Calculated properties

1. Mn₃Au₅ (space group P4/mmm): r2SCAN meta-GGA occupation n_3d per Mn atom 5.5, DOS-weighted average of E − E_F over occupied Mn 3d states -3.33 eV, occupation n_5d per Au atom 9.7, DOS-weighted average of E − E_F over occupied Au 5d states -4.83 eV
2. Sc₄Rh₂In₅ (space group P2/m): r2SCAN meta-GGA occupation n_3d per Sc atom 1.8, DOS-weighted average of E − E_F over occupied Sc 3d states -2.00 eV, occupation n_4d per Rh atom 8.4, DOS-weighted average of E − E_F over occupied Rh 4d states -2.73 eV, occupation n_5s per In atom 1.2, DOS-weighted average of E − E_F over occupied In 5s states -5.61 eV
3. La₅Ge₃Se (space group P6₃/mcm): r2SCAN meta-GGA occupation n_4p per Ge atom 3.0, DOS-weighted average of E − E_F over occupied Ge 4p states -1.50 eV, occupation n_4p per Se atom 4.3, DOS-weighted average of E − E_F over occupied Se 4p states -4.06 eV
4. CeYTe₆ (space group Amm2): r²SCAN+rVV10 occupation n_5d per Ce atom 2.1, occupation n_4f per Ce atom 1.1, DOS-weighted average of E − E_F over occupied Ce 4f states -0.46 eV, occupation n_4d per Y atom 2.0, occupation n_5s per Te atom 1.8, DOS-weighted average of E − E_F over occupied Te 5s states -11.15 eV